Formula & Space group & Case & Theory & Remark & Result \\
\hline
MgY3Sc3Se8 & R-3m & neutral Sc vacancy, 30-atom cell & r2SCAN & - & DOS near EF (about ±0.4 eV) 0.265 states/eV per atom \\
HfZrVS6 & Cm & spins ferromagnetic & r2SCAN+D3(BJ) & - & DOS near EF (about ±0.4 eV) 0.229 states/eV per atom; spin polarisation of the electronic states near the Fermi level 78.83 %; largest on-site spin moment 1.089 Bohr magnetons \\
Pt2Bi3Te & P-3 & Br substituting for Te, 1 in 6 & optB88-vdW & - & DOS near EF (about ±0.4 eV) 0.465 states/eV per atom \\
NiSO & P4/nmm & - & AM05 & - & DOS near EF (about ±0.4 eV) 0.845 states/eV per atom \\
Ga4AlPN3Sb & Cm & - & r2SCAN & doubtful & DOS near EF (about ±0.4 eV) 0.086 states/eV per atom \\
CaMgSn6 & P4/mmm & - & BEEF-vdW & - & DOS near EF (about ±0.4 eV) 0.467 states/eV per atom \\
Au4In2Sn3BiSb2 & I-42m & - & MS1 & - & DOS near EF (about ±0.4 eV) 0.405 states/eV per atom \\
C14H8AuP6O2 & P-1 & at 3 GPa & rev-vdW-DF2 & - & DOS near EF (about ±0.4 eV) 0.089 states/eV per atom \\
Ru2CoCu2Al5 & P4mm & nickel atom occupying a cobalt lattice site (Ni(Co)), 1 in 4 & r2SCAN & doubtful & DOS near EF (about ±0.4 eV) 0.351 states/eV per atom; total magnetization of the cell 1.623 Bohr magnetons \\
In2Ge2ScGaTe6 & C2 & - & LDA & - & DOS near EF (about ±0.4 eV) 0.330 states/eV per atom \\
Fe2NiZnN & P4/mmm & - & r2SCAN+rVV10 & - & DOS near EF (about ±0.4 eV) 0.513 states/eV per atom; spin polarisation of the electronic states near the Fermi level -56.27 %; largest on-site spin moment 2.447 Bohr magnetons \\
Ta2Zn3Pt3 & Pmm2 & 1 + 1 superlattice & HSE06 & - & DOS near EF (about ±0.4 eV) 0.422 states/eV per atom \\
Nb4SnC3 & P63/mmc & - & r2SCAN+rVV10 & - & DOS near EF (about ±0.4 eV) 0.403 states/eV per atom \\
Ni9GeSb2 & P4/mmm & -3% uniaxial strain along [001] & PBEsol & - & DOS near EF (about ±0.4 eV) 0.684 states/eV per atom; energy relative to the unstrained structure 5.922 meV/atom; uniaxial stress σ (positive in tension) -5.065 GPa \\
Ir2SnGeSe8 & P-1 & - & LAK & - & DOS near EF (about ±0.4 eV) 0.591 states/eV per atom \\
ZrTi3Se8 & P2/m & - & rev-vdW-DF2 & - & DOS near EF (about ±0.4 eV) 0.342 states/eV per atom \\